DFT results

With r2SCAN, we obtain for Ba2Pt intermetallic (space group R-3m) a unit cell volume (hexagonal axes) of 414.2 Å³ and a number of formula units Z of 3.

Calculations on full-Heusler Ni2NbGa with r2SCANh yield a unit cell volume of 207.2 Å³ and a number of atoms in the cell of 16.

With HSE06, we obtain for Ta2V3W intermetallic (space group R-3m) a unit cell volume (hexagonal axes) of 276.5 Å³ and a number of atoms in the cell of 18.

With r2SCAN+U, we obtain for gillespite (BaFeSi4O10) a unit cell volume (Z = 4) of 922.9 Å³ and a volume per atom of 14.42 Å³.